First-principles data

Calculations on NbAl (Fd-3m) with DFT (PBEsol) (remark: doubtful) yield a mean Fermi velocity ⟨vF⟩ of 3.963 10⁵ m/s.
Calculations on CuIrBa2 (R3m) with mBEEF (remark: doubtful) yield a mean Fermi velocity ⟨vF⟩ of 2.775 10⁵ m/s.
Calculations on CuNiScLa (Amm2) (in the LaYNiCu lattice) with HSE06 hybrid DFT (remark: doubtful) yield a mean Fermi velocity ⟨vF⟩ of 3.799 10⁵ m/s.
Calculations on Al2InZr (P4/mmm) with DFT (PBEsol) (remark: doubtful) yield a mean Fermi velocity ⟨vF⟩ of 6.155 10⁵ m/s.